DFT results

Formula & Symmetry & Theory & Result \\
\hline
MnCo₄Ga₃ & P4/mmm & DFT (PBEsol) & unit cell volume 91.12 Å³; number of atoms in the cell 8 \\
marshite (copper(I) iodide) & - & optB86b-vdW & unit cell volume 218.5 Å³; number of atoms in the cell 8; volume per atom 27.31 Å³ \\
Rb₂AlH₅ & P4/mmm & HSE12 & unit cell volume 138.6 Å³; number of formula units Z 1; volume per atom 17.32 Å³ \\
Ti2Ta2NbC5 & C2/m & r2SCAN meta-GGA & unit cell volume 215.4 Å³; number of formula units Z 2 \\
GaP (gallium phosphide) & - & DFT (PBE) & unit cell volume 170.4 Å³; number of atoms in the cell 8 \\
Li₂MgTiSe₄ & I4̄ & SevenNet-l3i5 (machine-learned potential) & unit cell volume 409.2 Å³; number of atoms in the cell 16; volume per atom 25.58 Å³ \\
Co₂GeSi & C2/m & DFT (PBE) & unit cell volume 204.9 Å³; number of formula units Z 4 \\
NbV3O4(AsO4)4 & P4 & r²SCAN+rVV10 & unit cell volume 324.0 Å³; number of atoms in the cell 28 \\
Sn₃Se₄ & Pbam & r²SCAN+rVV10 & unit cell volume 399.8 Å³; number of atoms in the cell 14 \\
MoSSe & Pm & rev-vdW-DF2 & unit cell volume 230.3 Å³; number of formula units Z 4; volume per atom 19.19 Å³ \\
TlBi₂O₂Cl₅ & C222₁ & HSE06+D3 & unit cell volume (Z = 4) 876.4 Å³ \\
B2 VFe & - & r2SCAN meta-GGA & unit cell volume (Z = 1) 25.28 Å³ \\
Mg₄Al₆O₁₂Te & I4̄3m & r2SCAN meta-GGA & unit cell volume (Z = 2) 657.8 Å³ \\
Tl2SnTe & I-42d & PET-OMat-S (machine-learned potential) & unit cell volume 658.9 Å³; number of atoms in the cell 16; volume per atom 41.18 Å³ \\
IrP₂ (iridium diphosphide) & P2₁/c & DFT (PBE) & unit cell volume 185.7 Å³; number of formula units Z 4 \\
Sr4AgAu3Bi4 & P-43m & AM05 & unit cell volume 358.6 Å³; number of atoms in the cell 12 \\